Computed values

TaTiC2 [P4/mmm]
functional: DFT (r2SCAN)
percent change of axes for 1 percent of volume (a): 0.34
percent change of axes for 1 percent of volume (c): 0.33

WPbO4-III
functional: hybrid DFT (HSE06)
theoretical band gap: 4.19 eV
expt.: WPbO4 (scheelite, I41/a): band gap 3.9 eV

PtGeSe(010) on ZnTe(100)
functional: r2SCAN+rVV10 with HSE06 band edges
valence offset (film less substrate): -0.156 eV
conduction offset (film less substrate): -1.29 eV

Fe2NiTe2 [Ibam], sheet, 2 layers
functional: r2SCAN+rVV10
cleavage energy: 0.39 J/m2

Rb2LiVCl6 [C2/m]
functional: r2SCAN+U
mean electron mass: 18.00 m_e

MgBi2SrSe5 [Pnma], treated as non-magnetic
functional: DFT (r2SCAN)
density: 6.18 g/cm³
cohesive energy: 3.36 eV/atom

InMn2AgTe4 [I-42m], neutral tellurium vacancy (V_Te), Te-rich conditions
functional: r2SCAN+rVV10
defect formation energy: 2.73 eV

C18H28CuF2N4O6 [P-1]
functional: r2SCAN+rVV10
field gradient Vzz (Cu): -8.30 ×10²¹ V/m²
field gradient's asymmetry (Cu): 0.14
quadrupole coupling size (Cu): 44.2 MHz
highest NQR line (Cu): 22.1 MHz
field gradient Vzz (F): 27.2 ×10²¹ V/m²
field gradient's asymmetry (F): 0.19

Pt2PdCuO6 [Cmmm]
functional: r2SCAN+U
nearest neighbours (Pd–O): 1.96 Å
nearest neighbours (Pt–O): 2.00 Å
nearest neighbours (Cu–O): 2.13 Å

PtZr4N2 [Cmcm]
functional: DFT (r2SCAN)
resistivity times mean free path along worst axis: 29.1 ×10⁻¹⁶ Ω m²

KPt6AgB2 [P6/mmm]
functional: DFT (r2SCAN)
states at the Fermi level per eV per atom of its element (Pt 5d): 0.34
states at the Fermi level per eV per atom of its element (Ag 4d): 0.033
states at the Fermi level per eV per atom of its element (B 2p): 0.16

2H-TaLiSe2
functional: DFT (r2SCAN)
bulk modulus: 76 GPa